When 76.7ZnO·11.1Ga2O3·12.2SnO2 glass is calculated with r²SCAN (remark: a learned potential made the glass), the ε(0) is 13.645. When 85.1TiO2·14.9Al2O3 glass is calculated with r²SCAN (remark: a learned potential made the glass), the ε(0) is 25.114. We ran r²SCAN on amorphous Ti46Ta32Nb22 oxide (remark: a learned potential made the glass) and found that its ε(0) is 25.315. We ran r²SCAN on 54.6SiO2·36.1CaO·9.3P2O5 glass (remark: a learned potential made the glass) and found that its ε(0) is 6.99. When amorphous Zn42Sn37In21 oxide is calculated with r²SCAN (remark: a learned potential made the glass), the ε(0) is 15.600. When amorphous Ge20As17Si15S48 is calculated with r²SCAN (remark: a learned potential made the glass), the ε(0) is 9.825. When 65.4SnO2·23.5Ga2O3·11.1ZnO glass is calculated with r²SCAN (remark: a learned potential made the glass), the ε(0) is 13.374. We ran r²SCAN on Si0.72B0.22Mg0.06O0.993N0.558 glass (remark: a learned potential made the glass) and found that its ε(0) is 6.02.